crystal, space group, system, functional, remark, result, experimental value
Fe3Co5 intermetallic, P3m1, "Au dopant on a Co site (AuCo) (site 1 of 5), 20% Au", GGA-PBEsol, doubtful, net spin moment of the cell 13.79 μB, -
scandium nickel silicide Sc4Ni7Si6, Im-3m, -, r²SCAN, -, volume 13.6 Å³/atom, -
zinc arsenide ZnAs, Imm2, -, r²SCAN, -, permittivity at 633 nm (ε1) 0.39; permittivity at 633 nm (ε2) 4.4, -
V4MoAl intermetallic, P4/mmm, -, r²SCAN, -, colour CIELAB (L*) 81; colour CIELAB (a*) 2; colour CIELAB (b*) 6; colour CIELAB (C*) 6, -
potassium iridium hydride K2IrH6, Fm-3m, -, r²SCAN, -, volume 15.2 Å³/atom, -
lanthanum yttrium copper oxide LaYCu2O4, P-3m1, -, r²SCAN, -, volume 16.7 Å³/atom, -
Ti2Ir2Sn intermetallic, P4/mbm, -, r²SCAN, -, bulk modulus 192 GPa, -
Ti3Fe8Pt intermetallic, P3m1, -, r2SCAN + spin-orbit coupling, -, magnetic anisotropy constant -1.35 MJ/m³; magnetic anisotropy energy -0.17 meV per magnetic atom; spin magnetisation 1.19 T, -
francium potassium sulfide FrK3S2, Pmc2_1, -, r2SCAN+rVV10, -, electron mass (along c) 0.30 m_e; electron mass (along a) 0.31 m_e; electron mass (along b) 0.32 m_e, -
1L-PtSe2/1L-Sb2Te3, -, -, r2SCAN+rVV10 with HSE06 band edges, -, electron barrier from the lower sheet into the upper 0.452 eV, -
BBiSi2, I-42d, -, HSE, -, computed band gap 0.00 eV, -
magnesium iron vanadium oxide Mg14FeVO16, Pmmm, -, r2SCAN+U, -, largest spin moment within a sphere 3.40 μB, -
strontium lead sulfide Sr4PbS5, I4/m, -, r²SCAN, -, computed smallest direct gap 2.763 eV, -
AsBaH, P2_1/m, -, r2SCAN+rVV10 shifted to the HSE06 gap, -, computed onset above band gap 0.54 eV; onset of direct absorption at 10 per μm 2.00 eV; direct absorption at 589 nm 11 per μm; efficiency of an ideal solar cell 0.5 μm thick by direct absorption 18.8 %, -
Sr2CaPd7Pt2 intermetallic, R-3m, -, r²SCAN, -, field gradient Vzz (Sr) 0.87 ×10²¹ V/m²; field gradient's asymmetry (Sr) 0.00; quadrupole coupling size (Sr) 6.41 MHz; highest NQR line (Sr) 1.07 MHz; field gradient Vzz (Ca) 3.99 ×10²¹ V/m²; field gradient's asymmetry (Ca) 0.00, -
Nb3Au, Cmmm, -, r²SCAN, -, interband ε2 (0.5 eV) 90; interband ε2 (0.75 eV) 70; interband ε2 (1 eV) 54; interband ε2 (1.25 eV) 45; interband ε2 (1.5 eV) 38; interband ε2 (2 eV) 24, -
thulium platinum arsenide TmPtAs, P6_3/mmc, -, r²SCAN, -, volume 19.4 Å³/atom, -
C6H13Cl3CoN2, P2_1, -, r2SCAN+rVV10, -, nearest neighbours (N–H) 1.04 Å; nearest neighbours (H–C) 1.09 Å; nearest neighbours (N–C) 1.48 Å; nearest neighbours (N–Co) 2.05 Å; nearest neighbours (Co–Cl) 2.23 Å; nearest neighbours (H–Cl) 2.23 Å, -
Ti5AuSn3 intermetallic, Ima2, -, r²SCAN, -, "electrons per atom (filled shells, Ti 3d) 3.0; band centre from the Fermi level (filled shells, Ti 3d) -1.42 eV; electrons per atom (filled shells, Au 5d) 9.6; band centre from the Fermi level (filled shells, Au 5d) -5.35 eV; electrons per atom (filled shells, Sn 5s) 1.4; band centre from the Fermi level (filled shells, Sn 5s) -7.94 eV", -
Mg4TeSe2S, P-4m2, As on Se's site, "r2SCAN+rVV10, against HSE06's band edges", -, "defect's acceptor level, above the valence-band top 1.08 eV; defect's deepest level, from the nearer band edge 1.08 eV; peak of the defect's emission 1.29 eV; defect's classical barrier to capture 0.84 eV", -
LaTa2Ru3 intermetallic, P4/mmm, -, r²SCAN, -, surface energy of the lowest termination of the easiest face 0.83 J/m²; work function of the lowest termination of the easiest face 2.04 eV, -
GaP, -, "Co migration by the interstitial mechanism, zinc-blende, charge 0, unpaired electrons: 1", RPA+ on HSE06's orbitals, "The search reached its limit of time before it had tried every likely hop, so a lower path is likelier than usual", migration barrier (in all three dimensions) 0.23 eV, -
calcium copper oxide CaCuO2, I4_1/amd, -, r2SCAN+U, the magnetic order is undecided, largest atomic moment 0.66 μB; magnetisation 0.00 T; lead of parallel spins over the best other order -0.4 meV per magnetic atom, CaCuO2 (P4/mmm): ordered moment = 0.51 μB (for Cu)
NbW2Mo4 intermetallic, I4mm, -, LDA+SOC, -, density of states within about 0.2 eV of the Fermi level 0.478 states/eV per atom, -
SrAu8Zn4 intermetallic, I4/mmm, -, r²SCAN, -, mean Bader basin volume (Sr) 16.9 Å³; mean Bader basin volume (Au) 20.8 Å³; mean Bader basin volume (Zn) 11.9 Å³, -
manganese nitride MnN, I4/mmm, +2% biaxial strain in the (001) plane, TM, -, volume 9.2 Å³/atom, -
lanthanum hafnium antimonide La3HfSb5, P6_3/mcm, -, r2SCAN+rVV10, -, colour CIELAB (L*) 75; colour CIELAB (a*) 0.00; colour CIELAB (b*) 0.00; colour CIELAB (C*) 0.00, -
Fe6Pd5Au intermetallic, Immm, -, r²SCAN, -, states at the Fermi level per eV per atom of its element (Fe 3d) 0.73; states at the Fermi level per eV per atom of its element (Pd 4d) 0.20; states at the Fermi level per eV per atom of its element (Au 5d) 0.11, -
Mo2S2SeTe, P3m1, -2% biaxial strain in the (0001) plane, r2SCAN+rVV10, -, mean electron mass 0.54 m_e, -
gold chromium sulfide AuCrS4, P2/m, -, r²SCAN, without LO-TO splitting, top optical phonon 458 cm-1, -
IrPTe, P2_13, holes, r2SCAN + spin-orbit coupling, "The undoped crystal's own electrons and holes change the coefficient by 10 μV/K or more up to 10¹⁸ per cm³ at 900 K, and the second set's often at heavier doping and lower temperature too. Those values hang on the gap, and on giving electrons and holes the same relaxation time. r2SCAN usually makes a gap too narrow. HSE06 gives these bands a gap of 1.45 eV", Seebeck coefficient at 900 K (doping 1e+18 per cm³) 646 μV/K; Seebeck coefficient at 900 K (doping 1e+19 per cm³) 500 μV/K; Seebeck coefficient at 900 K (doping 1e+20 per cm³) 306 μV/K; Seebeck coefficient at 900 K (doping 1e+21 per cm³) 133 μV/K, -
Sr2Rh5Ge4, Fmmm, -, r²SCAN, -, resistivity times mean free path along worst axis 35.1 ×10⁻¹⁶ Ω m², -